Computed values

| formula | symmetry | case | functional | result |
|---|---|---|---|---|
| Ag4P2S7 | C2/c, No. 15 | (11-1) surface plane, outermost layer Ag, subsurface S, from the bulk band edges | r2SCAN | surface ionization potential 5.5 eV |
| SrCd(SeO3)2 | P21/c | - | r2SCAN | C46 4.5 GPa |
| K3NbO3S | P2_1/m, No. 11 | - | r2SCAN | number of electrons in occupied 3p states per K atom 6.0; centre of gravity of the occupied K 3p states with respect to the top of the valence band -12.30 eV; number of electrons in occupied 4d states per Nb atom 3.0; centre of gravity of the occupied Nb 4d states with respect to the top of the valence band -2.79 eV; number of electrons in occupied 2p states per O atom 4.9; centre of gravity of the occupied O 2p states with respect to the top of the valence band -1.90 eV |
| Sr2PtGe | P2_1/m, No. 11 | - | r2SCAN | partial DOS of Sr 4d states at E_F per eV and Sr atom 0.16; partial DOS of Pt 5d states at E_F per eV and Pt atom 0.14; partial DOS of Ge 4s states at E_F per eV and Ge atom 0.008; partial DOS of Ge 4p states at E_F per eV and Ge atom 0.37 |
| C14H22I2N2O4PtS2 | P-1 | - | r²SCAN+rVV10 | C44 9.6 GPa; C55 8.6 GPa; C66 7.4 GPa; C14 -4.6 GPa; C15 -2.5 GPa; C16 -1.7 GPa |
| Cr3CoIr4 | I4/mmm, No. 139 | - | r2SCAN | shortest Co–Ir distance 2.61 Å; shortest Cr–Ir distance 2.61 Å |
| MgSe2 | R-3m, No. 166 | +3.6% biaxial strain in the (0001) plane, other dimensions held | SCAN | computed band gap E_g 0.4 eV |
| BaLa3Au4 | Pm, No. 6 | - | r2SCAN | enthalpy of formation -0.8 eV atom⁻¹ |